Computed values

With r2SCAN meta-GGA, we obtain for Cs₂BiGaF₆ (C2/m) a mass density of 4.85 g cm⁻³ and an E_coh of 3.88 eV per atom.

With r2SCAN meta-GGA, we obtain for RbIrF7 (P312) a mass density of 4.60 g cm⁻³, an E_hull (compound itself excluded from the hull) of 10 meV/atom, an E_coh of 3.46 eV per atom and a DOS at E_F of 0.25 per eV per atom.

With r2SCAN+U, we obtain for Li₆CoOF₆ (I4/mmm) a mass density of 3.26 g cm⁻³ and an E_hull (compound itself excluded from the hull) of 29 meV/atom.

With r2SCAN meta-GGA, we obtain for Ti₂ZnN (P6₃/mmc) a mass density of 5.59 g cm⁻³, an E_coh of 5.05 eV per atom and a DOS at E_F of 0.472 per eV per atom.

Calculations on CaBiO₂I (P2₁/m) with r2SCAN+rVV10 yield a mass density of 5.98 g cm⁻³, an E_hull (compound itself excluded from the hull) of 35 meV/atom and an E_coh of 4.39 eV per atom.

With r2SCAN+rVV10, we obtain for Al₃AsSe₃ (Amm2) a mass density of 3.87 g cm⁻³ and an E_coh of 4.07 eV per atom.

Calculations on Ta₅WTe₂ (P4mm) with r2SCAN+rVV10 yield a mass density of 13.75 g cm⁻³, an E_hull (compound itself excluded from the hull) of 40 meV/atom, an E_coh of 7.07 eV per atom and a DOS at E_F of 0.51 per eV per atom.

Calculations on BaSiB₂O₆ (Cc) with r2SCAN meta-GGA yield a mass density of 4.26 g cm⁻³ and an E_coh of 6.53 eV per atom.

Calculations on CsBaSnSbTe₂ (Cmcm) with DFT (PBE) yield a mass density of 4.40 g cm⁻³, an E_hull (compound itself excluded from the hull) of 101 meV/atom and an E_coh of 3.07 eV per atom.

With r2SCAN meta-GGA, we obtain for ScCo₂B₂ (I4/mmm) a mass density of 6.07 g cm⁻³, an E_coh of 5.73 eV per atom and a DOS at E_F of 0.363 per eV per atom.

Calculations on Ba3Pt3Si (P-62m) with r2SCAN meta-GGA yield a mass density of 7.72 g cm⁻³, an E_coh of 4.71 eV per atom and a DOS at E_F of 0.369 per eV per atom.

With r2SCAN+U, we obtain for Ac₂CrMoO₆ (P2₁/c) a mass density of 8.80 g cm⁻³ and an E_hull (compound itself excluded from the hull) of 10 meV/atom.

Calculations on ordered LaSb₀.₅As₀.₅ (R3̄m) with r2SCAN+rVV10 yield a mass density of 6.15 g cm⁻³, an E_hull (compound itself excluded from the hull) of 16 meV/atom, an E_coh of 5.24 eV per atom and a DOS at E_F of 0.06 per eV per atom.

With r2SCAN+U, we obtain for K₅Co₂F₁₂ (C2/m) a mass density of 2.98 g cm⁻³ and an E_hull (compound itself excluded from the hull) of 7 meV/atom.

Calculations on ThCoP (I4₁md) with DFT (PBE) yield a mass density of 9.83 g cm⁻³, an E_hull (compound itself excluded from the hull) of -91 meV/atom, an E_coh of 6.08 eV per atom and a DOS at E_F of 0.72 per eV per atom.

Calculations on Bi₄GeTe₇ (P3̄m1) with optB86b-vdW yield a mass density of 7.49 g cm⁻³ and an E_hull (compound itself excluded from the hull) of 2 meV/atom. When it is measured, the density is 7.61 g/cm³ (hexagonal).

With r2SCAN meta-GGA, we obtain for V₂CrC₂ (Cmcm) a mass density of 6.28 g cm⁻³, an E_hull (compound itself excluded from the hull) of 86 meV/atom, an E_coh of 6.01 eV per atom and a DOS at E_F of 0.55 per eV per atom.

Calculations on Bi₂CdSnO₆ (Pc) with r2SCAN meta-GGA yield a mass density of 8.71 g cm⁻³, an E_hull (compound itself excluded from the hull) of 31 meV/atom and an E_coh of 4.04 eV per atom.

Calculations on Cs₂Cu₂TiSe₄ (P4₂/mcm) with r2SCAN+rVV10 yield a mass density of 5.20 g cm⁻³, an E_hull (compound itself excluded from the hull) of -61 meV/atom and an E_coh of 3.99 eV per atom.

With r2SCAN meta-GGA, we obtain for Re₄CoOsIr₂ (Amm2) a mass density of 20.60 g cm⁻³, an E_coh of 7.33 eV per atom and a DOS at E_F of 0.51 per eV per atom.

Calculations on TiNbSi (P6̄2m) with r2SCAN meta-GGA yield a mass density of 5.75 g cm⁻³, an E_coh of 5.83 eV per atom and a DOS at E_F of 0.867 per eV per atom.

With r2SCAN meta-GGA, we obtain for copper ferrite (R3m) a mass density of 5.44 g cm⁻³ and an E_coh of 4.85 eV per atom. In experiments on CuFe2O4 (phase not stated), the density is 5.42 g/cm³ (X-ray density).

Calculations on Rb₃TaO₄ (R3m) with r2SCAN meta-GGA yield a mass density of 4.72 g cm⁻³.

With r2SCAN+rVV10, we obtain for distrontium cuprate (Immm) a mass density of 5.55 g cm⁻³, an E_hull (compound itself excluded from the hull) of -35 meV/atom and an E_coh of 5.14 eV per atom.

Calculations on TiRuSi (Ima2) with r2SCAN meta-GGA yield a mass density of 6.95 g cm⁻³, an E_hull (compound itself excluded from the hull) of -14 meV/atom, an E_coh of 6.14 eV per atom and a DOS at E_F of 0.31 per eV per atom.

Calculations on Na₄CuNi₃O₈ (C2/m) with r2SCAN+U yield a mass density of 4.84 g cm⁻³.

Calculations on MnHPO₄·H₂O (Ama2) with DFT (PBEsol) yield a mass density of 2.89 g cm⁻³.

With r2SCAN meta-GGA, we obtain for Cs₂MgF₄ (I4/mmm) a mass density of 4.72 g cm⁻³ and an E_coh of 4.28 eV per atom.

Calculations on antifluorite lithium selenide (uniaxial strain ∥ [001]: +1.6%) with DFT (PBEsol) yield a mass density of 2.906 g cm⁻³, a mean distance to the closest neighbouring atom of 2.583 Å, a shortest Se nearest-neighbour distance of 2.583 Å, a d_max from Se to its first coordination shell of 2.583 Å and a mean ε_trans of -0.337 %. In experiments on unstrained Li2Se (Fm-3m), the density is 2.91 g/cm³.

Calculations on In3AlN4 (I-42m) with r2SCAN meta-GGA yield a mass density of 6.29 g cm⁻³, an E_hull (compound itself excluded from the hull) of 36 meV/atom and an E_coh of 4.19 eV per atom.

Calculations on KTlCl₂ (P4/mmm) with r2SCAN+rVV10 yield a mass density of 4.16 g cm⁻³, an E_hull (compound itself excluded from the hull) of 19 meV/atom and an E_coh of 3.21 eV per atom.

With r2SCAN meta-GGA, we obtain for Ti₃ZnGa₆ (Cmmm) a mass density of 6.86 g cm⁻³, an E_hull (compound itself excluded from the hull) of 10 meV/atom, an E_coh of 3.70 eV per atom and a DOS at E_F of 0.38 per eV per atom.